We ran DFT-r2SCAN on YScGa6 (space group P4/mmm, no. 123) and found that its E_hull is 31 meV/atom, its E_coh is 3.67 eV per atom, its total DOS at the Fermi energy is 0.43 per eV per atom, its γ_bare is 8.08 mJ/(mol K²) and its theoretical density is 6.36 g/cc. When Ba3Sc2Bi4 (space group C2/m) is calculated with r2SCAN+rVV10, the E_hull is 67 meV/atom, the E_coh is 3.80 eV per atom, the total DOS at the Fermi energy is 0.19 per eV per atom, the γ_bare is 3.96 mJ/(mol K²), the theoretical density is 6.36 g/cc and the ΔH_f (incl. SOC) is -0.974 eV per atom. When YNi9Cu2 (space group P4/mbm) is calculated with DFT-r2SCAN, the E_hull is 25 meV/atom, the E_coh is 4.60 eV per atom, the total DOS at the Fermi energy is 0.56 per eV per atom, the γ_bare is 15.8 mJ/(mol K²) and the theoretical density is 8.45 g/cc. We ran DFT-r2SCAN on Ni2TiGa (space group P63/mmc, no. 194) and found that its E_hull is 81 meV/atom, its E_coh is 4.68 eV per atom, its total DOS at the Fermi energy is 0.28 per eV per atom, its γ_bare is 2.64 mJ/(mol K²) and its theoretical density is 7.51 g/cc. We ran DFT-r2SCAN on YAg2Zn3 (space group P6/mmm) and found that its E_hull is 14 meV/atom, its E_coh is 2.66 eV per atom, its total DOS at the Fermi energy is 0.44 per eV per atom, its γ_bare is 6.24 mJ/(mol K²) and its theoretical density is 7.74 g/cc. We ran DFT-r2SCAN on SrNi2Ga9 (space group P6/mmm, no. 191) and found that its E_hull is 86 meV/atom, its E_coh is 3.36 eV per atom, its total DOS at the Fermi energy is 0.34 per eV per atom, its γ_bare is 9.6 mJ/(mol K²) and its theoretical density is 6.57 g/cc. When La2Y3Ag3 (space group Immm) is calculated with DFT-r2SCAN, the E_hull is 53 meV/atom, the E_coh is 3.79 eV per atom, the total DOS at the Fermi energy is 1.17 per eV per atom, the γ_bare is 22.16 mJ/(mol K²) and the theoretical density is 6.64 g/cc. When Y5Rh4Pt (space group P4/mmm, no. 123) is calculated with DFT-r2SCAN, the E_hull is 17 meV/atom, the E_coh is 5.76 eV per atom, the total DOS at the Fermi energy is 0.48 per eV per atom, the γ_bare is 11.3 mJ/(mol K²), the theoretical density is 8.65 g/cc and the ΔH_f (incl. SOC) is -0.943 eV per atom. We ran DFT-r2SCAN on TiMoP (space group P-62m, no. 189) and found that its E_hull is 0.0 meV/atom, its E_coh is 5.56 eV per atom, its total DOS at the Fermi energy is 0.34 per eV per atom, its γ_bare is 2.43 mJ/(mol K²) and its theoretical density is 6.78 g/cc. We ran DFT-r2SCAN on Ti4ZnC3 (space group P63/mmc, no. 194) and found that its E_hull is 28 meV/atom, its E_coh is 6.21 eV per atom, its total DOS at the Fermi energy is 0.25 per eV per atom, its γ_bare is 4.72 mJ/(mol K²) and its theoretical density is 5.08 g/cc. When Ni7Pd (space group Fm-3m, no. 225) is calculated with DFT-r2SCAN, the E_hull is 41 meV/atom, the E_coh is 4.55 eV per atom, the total DOS at the Fermi energy is 1.27 per eV per atom, the γ_bare is 23.92 mJ/(mol K²) and the theoretical density is 9.60 g/cc. We ran DFT-r2SCAN on Hf5Ru4Au (space group P4/mmm, no. 123) and found that its E_hull is 39 meV/atom, its E_coh is 6.81 eV per atom, its total DOS at the Fermi energy is 0.32 per eV per atom, its γ_bare is 7.4 mJ/(mol K²), its theoretical density is 14.26 g/cc and its ΔH_f (incl. SOC) is -0.782 eV per atom. When HfMoP (space group P-62m, no. 189) is calculated with DFT-r2SCAN, the E_hull is 0.0 meV/atom, the E_coh is 6.16 eV per atom, the total DOS at the Fermi energy is 0.33 per eV per atom, the γ_bare is 2.37 mJ/(mol K²), the theoretical density is 10.83 g/cc and the ΔH_f (incl. SOC) is -1.035 eV per atom. When TaVP4 (space group Cm) is calculated with DFT-r2SCAN, the E_hull is 23 meV/atom, the E_coh is 5.05 eV per atom, the total DOS at the Fermi energy is 0.06 per eV per atom, the γ_bare is 0.78 mJ/(mol K²), the theoretical density is 6.64 g/cc and the ΔH_f (incl. SOC) is -0.681 eV per atom. We ran DFT-r2SCAN on Y4InGa3 (space group Pmm2) and found that its E_hull is 18 meV/atom, its E_coh is 4.14 eV per atom, its total DOS at the Fermi energy is 0.55 per eV per atom, its γ_bare is 10.32 mJ/(mol K²) and its theoretical density is 5.64 g/cc. We ran r2SCAN+rVV10 on Eu11Zn6Sb12 (space group C2/m, no. 12) and found that its E_hull is 0.0 meV/atom, its E_coh is 3.39 eV per atom, its total DOS at the Fermi energy is 0.17 per eV per atom, its γ_bare is 11.6 mJ/(mol K²), its theoretical density is 7.09 g/cc and its ΔH_f (incl. SOC) is -0.974 eV per atom. We ran DFT-r2SCAN on SrAlSn (space group P-6m2, no. 187) and found that its E_hull is 21 meV/atom, its E_coh is 3.39 eV per atom, its total DOS at the Fermi energy is 0.32 per eV per atom, its γ_bare is 2.25 mJ/(mol K²), its theoretical density is 4.42 g/cc and its ΔH_f (incl. SOC) is -0.509 eV per atom. When ZnCrN2 (space group Pna21, no. 33) is calculated with DFT-r2SCAN, the E_hull is 57 meV/atom, the E_coh is 4.05 eV per atom, the total DOS at the Fermi energy is 0.08 per eV per atom, the γ_bare is 0.76 mJ/(mol K²) and the theoretical density is 5.37 g/cc. When Y4Sc3 (space group R-3) is calculated with DFT-r2SCAN, the E_hull is 111 meV/atom, the E_coh is 3.97 eV per atom, the total DOS at the Fermi energy is 1.26 per eV per atom, the γ_bare is 20.79 mJ/(mol K²) and the theoretical density is 3.93 g/cc. We ran DFT-r2SCAN on DyReB4 (space group Pbam, no. 55) (remark: 4f levels left out) and found that its E_hull is 0.0 meV/atom, its total DOS at the Fermi energy is 0.25 per eV per atom, its γ_bare is 3.60 mJ/(mol K²), its theoretical density is 10.52 g/cc and its ΔH_f (incl. SOC) is -0.647 eV per atom. When Mn2Pd8Sn (space group C2/m, no. 12) is calculated with DFT-r2SCAN, the E_hull is 19 meV/atom, the E_coh is 4.28 eV per atom, the total DOS at the Fermi energy is 0.34 per eV per atom, the γ_bare is 8.8 mJ/(mol K²), the theoretical density is 10.65 g/cc and the ΔH_f (incl. SOC) is -0.415 eV per atom. When La5Y4Mg (space group P4/mmm, no. 123) is calculated with DFT-r2SCAN, the E_hull is 27 meV/atom, the E_coh is 3.79 eV per atom, the total DOS at the Fermi energy is 0.93 per eV per atom, the γ_bare is 21.9 mJ/(mol K²) and the theoretical density is 5.08 g/cc. When Fe4CuZn5 (space group P4/mmm, no. 123) is calculated with DFT-r2SCAN, the E_hull is 22 meV/atom, the E_coh is 3.02 eV per atom, the total DOS at the Fermi energy is 0.40 per eV per atom, the γ_bare is 9.5 mJ/(mol K²) and the theoretical density is 8.15 g/cc. We ran DFT-r2SCAN on Mg2Co5PtB2 (space group P4/mbm, no. 127) and found that its E_hull is 229 meV/atom, its E_coh is 4.62 eV per atom, its total DOS at the Fermi energy is 0.49 per eV per atom, its γ_bare is 11.6 mJ/(mol K²), its theoretical density is 8.28 g/cc and its ΔH_f (incl. SOC) is -0.109 eV per atom. When BaUNi2As2 (space group P-3m1) is calculated with DFT-r2SCAN, the E_hull is 0.0 meV/atom, the E_coh is 4.64 eV per atom, the total DOS at the Fermi energy is 0.50 per eV per atom, the γ_bare is 7.08 mJ/(mol K²), the theoretical density is 8.50 g/cc and the ΔH_f (incl. SOC) is -0.891 eV per atom. We ran DFT-r2SCAN on MnCu14Si (space group Amm2, no. 38) and found that its E_hull is 32 meV/atom, its E_coh is 3.92 eV per atom, its total DOS at the Fermi energy is 0.32 per eV per atom, its γ_bare is 11.8 mJ/(mol K²) and its theoretical density is 8.65 g/cc. We ran DFT-r2SCAN on V12AlSn3 (space group Pmmm, no. 47) and found that its E_hull is 33 meV/atom, its E_coh is 4.49 eV per atom, its total DOS at the Fermi energy is 0.64 per eV per atom, its γ_bare is 24.3 mJ/(mol K²), its theoretical density is 6.69 g/cc and its ΔH_f (incl. SOC) is -0.147 eV per atom. When CuHfSnS4 (space group Imma) is calculated with DFT-r2SCAN, the E_hull is 61 meV/atom, the E_coh is 4.60 eV per atom, the total DOS at the Fermi energy is 0.26 per eV per atom, the γ_bare is 4.34 mJ/(mol K²), the theoretical density is 5.53 g/cc and the ΔH_f (incl. SOC) is -0.974 eV per atom. When LaMg6In4 (space group P-6m2, no. 187) is calculated with DFT-r2SCAN, the E_hull is 41 meV/atom, the E_coh is 2.40 eV per atom, the total DOS at the Fermi energy is 0.34 per eV per atom, the γ_bare is 8.7 mJ/(mol K²) and the theoretical density is 4.56 g/cc. When BiCuNiO4 (space group Imma, no. 74) is calculated with r2SCAN+U, the E_hull is 159 meV/atom, the total DOS at the Fermi energy is 0.17 per eV per atom, the γ_bare is 2.87 mJ/(mol K²), the theoretical density is 7.66 g/cc and the ΔH_f (incl. SOC) is -0.895 eV per atom. When Cr2Pd9Zn (space group P4/mmm) is calculated with DFT-r2SCAN, the E_hull is 11 meV/atom, the E_coh is 4.00 eV per atom, the total DOS at the Fermi energy is 1.18 per eV per atom, the γ_bare is 33.5 mJ/(mol K²) and the theoretical density is 10.64 g/cc. We ran DFT-r2SCAN on LaCo6Ga6 (space group Immm) and found that its E_hull is 34 meV/atom, its E_coh is 4.07 eV per atom, its total DOS at the Fermi energy is 0.42 per eV per atom, its γ_bare is 12.9 mJ/(mol K²) and its theoretical density is 8.09 g/cc.